{"formula": "Cs2EuV4O12", "sg": "P4/mmm", "xc": "DFT-r2SCAN", "E_hull [meV atom⁻¹]": 14, "energy of cohesion [eV/atom]": 5.67, "electronic DOS g(EF) [per eV per atom]": 0.42, "unrenormalized Sommerfeld coefficient γ0 [mJ/(mol K²)]": 18.8, "volumetric mass density [g cm⁻³]": 3.96}
{"formula": "Cr3Nb5Se20", "sg": "Pm", "xc": "r2SCAN+rVV10", "E_hull [meV atom⁻¹]": 11, "energy of cohesion [eV/atom]": 4.33, "electronic DOS g(EF) [per eV per atom]": 0.20, "unrenormalized Sommerfeld coefficient γ0 [mJ/(mol K²)]": 13.4, "volumetric mass density [g cm⁻³]": 5.93}
{"formula": "Co2Ni3", "sg": "R-3m", "case": "(0001) surface, 10.0 Å film", "xc": "PBEsol+DMFT", "Sommerfeld constant [mJ/(mol K²)]": 103.20}
{"formula": "a-Ti0.62Ba0.19Si0.12Bi0.07Ox", "xc": "r2SCAN+rVV10", "remark": "a learned potential made the glass", "vibrational entropy at room temperature [k_B per atom]": 2.37, "phonon zero-point energy [meV atom⁻¹]": 72.7}
{"formula": "Pt4Ni4Ga", "sg": "I4/mmm", "xc": "PBEsol+DMFT", "Sommerfeld constant [mJ/(mol K²)]": 53.757}
{"formula": "RbCr5S8", "sg": "C2/m", "xc": "DFT-r2SCAN", "constant-volume heat capacity (Cv, 50 K) [J/(mol K)]": 53, "constant-volume heat capacity (Cv, 100 K) [J/(mol K)]": 153, "constant-volume heat capacity (Cv, 200 K) [J/(mol K)]": 270, "constant-volume heat capacity (Cv, 298 K) [J/(mol K)]": 309, "constant-volume heat capacity (Cv, 600 K) [J/(mol K)]": 339, "constant-volume heat capacity (Cv, 1000 K) [J/(mol K)]": 346}
{"formula": "MoPt3", "sg": "Pm-3m", "xc": "PBEsol+DMFT", "Sommerfeld constant [mJ/(mol K²)]": 23.844}
{"formula": "NbIn2", "sg": "P4/mmm", "xc": "PBEsol+DMFT", "Sommerfeld constant [mJ/(mol K²)]": 2.730}
{"formula": "BiBr3", "sg": "C2/m", "xc": "r2SCAN+rVV10", "vib. entropy (50 K) [J/(mol K)]": 52.0, "vib. entropy (100 K) [J/(mol K)]": 102.8, "vib. entropy (200 K) [J/(mol K)]": 166.0, "vib. entropy (298 K) [J/(mol K)]": 204.8, "vib. entropy (600 K) [J/(mol K)]": 273.6, "vib. entropy (1000 K) [J/(mol K)]": 324.4, "observed": "BiBr3 (P21/c): standard entropy = 190 J/(mol K) (298 K)"}
{"formula": "a-Ti0.51Pb0.4Nb0.09Ox", "xc": "r2SCAN+rVV10", "remark": "a learned potential made the glass", "vibrational entropy at room temperature [k_B per atom]": 2.86, "phonon zero-point energy [meV atom⁻¹]": 62.6}
{"formula": "CrFe6B2", "sg": "Immm", "xc": "DFT-r2SCAN", "E_hull [meV atom⁻¹]": 161, "energy of cohesion [eV/atom]": 4.89, "electronic DOS g(EF) [per eV per atom]": 0.61, "unrenormalized Sommerfeld coefficient γ0 [mJ/(mol K²)]": 12.87, "volumetric mass density [g cm⁻³]": 7.38}
{"formula": "Zr2VN2", "sg": "C2/m", "case": "(110) slab, 8.2 Å thick", "xc": "PBEsol+DMFT", "Sommerfeld constant [mJ/(mol K²)]": 9.615}
{"formula": "Sb8Te9", "sg": "R-3m", "xc": "r2SCAN+rVV10", "constant-volume heat capacity (Cv, 50 K) [J/(mol K)]": 252, "constant-volume heat capacity (Cv, 100 K) [J/(mol K)]": 364, "constant-volume heat capacity (Cv, 200 K) [J/(mol K)]": 408, "constant-volume heat capacity (Cv, 298 K) [J/(mol K)]": 416, "constant-volume heat capacity (Cv, 600 K) [J/(mol K)]": 422, "constant-volume heat capacity (Cv, 1000 K) [J/(mol K)]": 423}
{"formula": "TaV2N", "sg": "C2/m", "case": "(010) slab, 4.4 Å thick", "xc": "PBEsol+DMFT", "Sommerfeld constant [mJ/(mol K²)]": 13.516}
{"formula": "Co2PtCu2", "sg": "Pmma", "xc": "r2SCAN+DMFT at 600 K with a fixed double counting", "minimum of the magnetic-ion character at the VBM and at the CBM (DMFT, 0 if gapless or if the gap is set by a wide band) [%]": 0.00, "electronic heat capacity coefficient by DMFT [mJ/(mol K²)]": 32.0}
{"formula": "CsCr3F9", "sg": "P6/mmm", "xc": "r2SCAN+U", "E_hull [meV atom⁻¹]": 0.0, "electronic DOS g(EF) [per eV per atom]": 0.10, "unrenormalized Sommerfeld coefficient γ0 [mJ/(mol K²)]": 3.1, "volumetric mass density [g cm⁻³]": 4.04}
{"formula": "Cs2KFe(CN)6", "sg": "P21/c", "xc": "DFT-r2SCAN", "vib. entropy (50 K) [J/(mol K)]": 86, "vib. entropy (100 K) [J/(mol K)]": 189, "vib. entropy (200 K) [J/(mol K)]": 341, "vib. entropy (298 K) [J/(mol K)]": 453, "vib. entropy (600 K) [J/(mol K)]": 680, "vib. entropy (1000 K) [J/(mol K)]": 861}
{"formula": "LuIrH3", "sg": "Cmcm", "xc": "DFT-r2SCAN", "E_hull [meV atom⁻¹]": 0.0, "energy of cohesion [eV/atom]": 4.39, "electronic DOS g(EF) [per eV per atom]": 0.07, "unrenormalized Sommerfeld coefficient γ0 [mJ/(mol K²)]": 0.85, "volumetric mass density [g cm⁻³]": 12.85, "formation energy per atom including spin-orbit coupling [eV/atom]": -0.692}
{"formula": "CaGe", "sg": "Cmcm", "xc": "DFT-r2SCAN", "constant-volume heat capacity (Cv, 50 K) [J/(mol K)]": 14.4, "constant-volume heat capacity (Cv, 100 K) [J/(mol K)]": 33.6, "constant-volume heat capacity (Cv, 200 K) [J/(mol K)]": 44.8, "constant-volume heat capacity (Cv, 298 K) [J/(mol K)]": 47.6, "constant-volume heat capacity (Cv, 600 K) [J/(mol K)]": 49.2, "constant-volume heat capacity (Cv, 1000 K) [J/(mol K)]": 49.6}
{"formula": "ordered NbSe0.5S0.5", "sg": "Pmm2", "xc": "PBEsol+DMFT", "Sommerfeld constant [mJ/(mol K²)]": 3.274}
{"formula": "ScMnC", "sg": "C2/m", "xc": "DFT-r2SCAN", "E_hull [meV atom⁻¹]": 137, "energy of cohesion [eV/atom]": 5.24, "electronic DOS g(EF) [per eV per atom]": 0.44, "unrenormalized Sommerfeld coefficient γ0 [mJ/(mol K²)]": 3.09, "volumetric mass density [g cm⁻³]": 5.19}
{"formula": "amorphous Si42S58", "xc": "r2SCAN+rVV10", "remark": "a learned potential made the glass", "vibrational entropy at room temperature [k_B per atom]": 2.98, "phonon zero-point energy [meV atom⁻¹]": 55.9}
{"formula": "Rh3Zn2Al", "sg": "Cmmm", "xc": "DFT-r2SCAN", "E_hull [meV atom⁻¹]": 0.0, "energy of cohesion [eV/atom]": 4.54, "electronic DOS g(EF) [per eV per atom]": 0.33, "unrenormalized Sommerfeld coefficient γ0 [mJ/(mol K²)]": 4.62, "volumetric mass density [g cm⁻³]": 9.76}
{"formula": "YCo2Ga3", "sg": "Cmcm", "xc": "r2SCAN+DMFT at 600 K with a fixed double counting", "minimum of the magnetic-ion character at the VBM and at the CBM (DMFT, 0 if gapless or if the gap is set by a wide band) [%]": 0.00, "electronic heat capacity coefficient by DMFT [mJ/(mol K²)]": 10.44}
{"formula": "NiSe", "sg": "P42/mmc", "xc": "PBEsol+DMFT", "Sommerfeld constant [mJ/(mol K²)]": 5.204}
{"formula": "HgIn4Se3", "sg": "Pmn2_1", "xc": "r2SCAN+rVV10", "E_hull [meV atom⁻¹]": 124, "energy of cohesion [eV/atom]": 2.80, "electronic DOS g(EF) [per eV per atom]": 0.013, "unrenormalized Sommerfeld coefficient γ0 [mJ/(mol K²)]": 0.24, "volumetric mass density [g cm⁻³]": 5.78, "formation energy per atom including spin-orbit coupling [eV/atom]": -0.384}
{"formula": "HfNiRhCu", "sg": "Pmmm", "xc": "DFT-r2SCAN", "E_hull [meV atom⁻¹]": 8, "energy of cohesion [eV/atom]": 5.64, "electronic DOS g(EF) [per eV per atom]": 0.23, "unrenormalized Sommerfeld coefficient γ0 [mJ/(mol K²)]": 2.20, "volumetric mass density [g cm⁻³]": 12.14, "formation energy per atom including spin-orbit coupling [eV/atom]": -0.561}
{"formula": "Ti14TaNb", "sg": "Amm2", "xc": "DFT-r2SCAN", "E_hull [meV atom⁻¹]": 66, "energy of cohesion [eV/atom]": 4.93, "electronic DOS g(EF) [per eV per atom]": 0.95, "unrenormalized Sommerfeld coefficient γ0 [mJ/(mol K²)]": 35.7, "volumetric mass density [g cm⁻³]": 5.60, "formation energy per atom including spin-orbit coupling [eV/atom]": 0.064}
{"formula": "La3Al", "sg": "Pm-3m", "xc": "DFT-PBEsol", "softest optical mode frequency at q = 0 (negative if unstable) [cm⁻¹]": 42.55, "coefficient of linear expansion at room temperature averaged over the three principal axes [ppm/°C]": 11.84, "macroscopic Grüneisen parameter at room temperature": 1.073, "heat capacity Cp at room temperature [J/(mol K)]": 102.16, "entropy at 298.15 K [J/(mol K)]": 197.64}
{"formula": "VRuPt2", "sg": "P4/mmm", "xc": "DFT-r2SCAN", "E_hull [meV atom⁻¹]": 28, "energy of cohesion [eV/atom]": 6.02, "electronic DOS g(EF) [per eV per atom]": 0.69, "unrenormalized Sommerfeld coefficient γ0 [mJ/(mol K²)]": 6.52, "volumetric mass density [g cm⁻³]": 15.82, "formation energy per atom including spin-orbit coupling [eV/atom]": -0.431}
{"formula": "Co3Ir", "sg": "Cmmm", "xc": "DFT-r2SCAN", "E_hull [meV atom⁻¹]": 39, "energy of cohesion [eV/atom]": 5.29, "electronic DOS g(EF) [per eV per atom]": 0.83, "unrenormalized Sommerfeld coefficient γ0 [mJ/(mol K²)]": 7.84, "volumetric mass density [g cm⁻³]": 12.7, "formation energy per atom including spin-orbit coupling [eV/atom]": 0.035}
{"formula": "Cu3InO6", "sg": "Cmmm", "xc": "PBEsol+DMFT", "Sommerfeld constant [mJ/(mol K²)]": 26.54}